Computed values

TaRhZn (No. 123) was studied in r²SCAN, where its density equals 12.80 g/cm³, its energy above competing phases equals 96 meV/atom, its cohesive energy equals 5.34 eV/atom and its states at Fermi level equals 0.45 per eV per atom.

Within r²SCAN+rVV10, Cs4H2BrCl (No. 10) is found to have an electron density of states mass of 0.53 m_e, an effective density of conduction states at 300 K of 9.8e+18 per cm³, a distance to the next conduction band of 0.29 eV, a hole mass of 14 m_e, a hole density of states mass of 10 m_e and an effective density of valence states at 300 K of 8.1e+20 per cm³.

Within r²SCAN, LaPtSn2 (No. 71) is found to have a colour CIELAB (L*) of 76, a colour CIELAB (a*) of -1, a colour CIELAB (b*) of 2 and a colour CIELAB (C*) of 2.

Nb3Al5 (No. 65) was studied in r²SCAN, where its density equals 5.267 g/cm³, its mean distance to the nearest neighbour equals 2.749 Å, its lattice constant a equals 8.137 Å, its lattice constant b equals 8.474 Å, its lattice constant c equals 3.783 Å and its mean distance from the Nb site to its 12 nearest neighbours equals 2.858 Å.

A Ga atom occupying a Rh lattice site (Ga_Rh) in CrRh3 (No. 221) (1 of 24 replaced) was studied in PBEsol, where its density of states within about 0.4 eV of the Fermi level equals 0.973 states/eV per atom, its spin polarisation near the Fermi level equals 34.82 %, its net spin moment of the cell equals 9.953 μB and its largest spin moment on one atom equals 1.875 μB.

Ba2SrAl2Si2 (Immm) was studied in r²SCAN, where its nearest neighbours (Al–Si) equals 2.52 Å, its nearest neighbours (Ba–Si) equals 3.44 Å and its nearest neighbours (Sr–Al) equals 3.51 Å.

Within r²SCAN+rVV10, Ba2RhIr (R3m) is found to have a magnetisation of 0.13 T and a spin polarisation at Fermi level of -44 %.

Within r²SCAN, Ti2RuCu (No. 225) is found to have a density of states within about 0.2 eV of the Fermi level of 0.735 states/eV per atom, a mean Fermi velocity of 3.235 10⁵ m/s, a Drude plasma energy (mean over directions) of 3.871 eV and a resistivity times mean free path, ρλ (mean over directions) of 11.23 10⁻¹⁶ Ω m².

Within HSE06+SOC, holes in the valence band of BaMoO4 (No. 11) is found to have a Seebeck coefficient at 300 K (doping 1e+18 per cm³) of 741 μV/K, a Seebeck coefficient at 300 K (doping 1e+19 per cm³) of 543 μV/K, a Seebeck coefficient at 300 K (doping 1e+20 per cm³) of 346 μV/K and a Seebeck coefficient at 300 K (doping 1e+21 per cm³) of 159 μV/K.

Within r²SCAN, Th2PtP2 (No. 194) is found to have an absorption of a small sphere in water (400 to 700 nm) of 16 μm²/μm³ and an absorption of a small sphere in water (700 to 1350 nm) of 5.4 μm²/μm³.

Pnma LaYO3(100) on Imma Zn2SnO4(010) [spinel (110)] was studied in r²SCAN+rVV10 with HSE06 band edges, where its valence offset (film less substrate) equals -0.83 eV and its conduction offset (film less substrate) equals 2.71 eV.

Sn2S3 (No. 12) was studied in optB86b-vdW, where its density of states within about 0.2 eV of the Fermi level equals 0.283 states/eV per atom.

Within PBEsol, NbCo6Ti5 (No. 65) (at 4 gigapascals) (remark: doubtful: the average over energy may be far from the value at the Fermi level itself, and can even change the other way) is found to have a density of states within about 0.4 eV of the Fermi level of 1.159 states/eV per atom.

the ordered CdS0.8Se0.2(100) surface (No. 82) (13.9 Å thick) was studied in r²SCAN, where its surface electron affinity equals 4.86 eV.

Within r²SCAN+rVV10, VCr2Mn3 (P4/mmm) (remark: doubtful: a missing or small moment may come from starting with too little spin, or none) is found to have a formation energy of 0.16 eV per atom.

Within HSE06, Ti3MoN4 (No. 221) is found to have a computed band gap of 0.00 eV.

Rh4IrPt5 (No. 2) was studied in r²SCAN, where its bulk modulus equals 286 GPa.

ordered Ba0.5Sr0.5AgAs (No. 164) (cell parameters taken from BaSrAg2P2) was studied in HSE06, where its computed smallest direct gap equals 0.767 eV.

Within r²SCAN, Na3In2GaO6 (C2/m) is found to have an energy above hull of 24 meV/atom, a cohesive energy of 4.24 eV/atom and a density of 5.51 g/cm³.

Within r²SCAN, Ho2Ni2Pb (No. 65) is found to have a permittivity at 633 nm (ε1) of -1.6 and a permittivity at 633 nm (ε2) of 16.

Within r²SCAN, CuAu5Ge (No. 15) is found to have a resistivity times mean free path along worst axis of 19.7 ×10⁻¹⁶ Ω m².

Sc3CBi (No. 221) was studied in r²SCAN, at 300 K with vibrations, where its volume at 300 K with vibrations by r2SCAN equals 19.19 Å³ per atom.

Within HSE06, an I atom occupying a Se lattice site (I_Se) (site 3 of 4) in ordered Mg0.125Zn0.875S0.5Se0.5 (No. 156) (dopant: I, 25%) (remark: doubtful: the moment doesn't fit the electron count, so bands are partly filled on this k-mesh) is found to have a computed widest gap near the Fermi level of 1.246 eV, a computed gap between filled and empty levels of 0.000 eV, a net spin moment of the cell of 0.774 μB and a largest spin moment on one atom of 0.218 μB.

Within r²SCAN+rVV10 shifted to the HSE06 gap, Tl2Sr(TeO3)2 (No. 12) is found to have a refractive index at long wavelengths of 2.10, an electronic permittivity of 4.42, a refractive index at 589 nm of 2.20, a birefringence at long wavelengths of 0.147, a birefringence at 589 nm of 0.164 and an onset of direct absorption at 1 per μm of 2.94 eV.